Calculations on the (H<sub>i</sub>–Ta<sub>Hf</sub>) defect complex in m-HfO<sub>2</sub> with DFT-HSE06 yield a metastable transition level above valence band (+2/+1) of 4.32 eV, a metastable transition level below conduction band (+2/+1) of 1.37 eV, a metastable transition level above valence band (+1/0) of 2.99 eV and a metastable transition level below conduction band (+1/0) of 2.70 eV.

With DFT-r2SCAN, we obtain for interstitial O in bixbyite In2O3 in Ia-3 a metastable transition level above valence band (-1/-2) of 1.44 eV.